Calculations on Sc2RuGeSi (space group C2/m) with r2SCAN meta-GGA yield a volume of the conventional unit cell of 349.5 Å³ and a number of atoms in the cell of 20.
With r2SCAN meta-GGA, we obtain for SnPdLa (space group P-62m) a unit cell volume (Z = 3) of 216.4 Å³.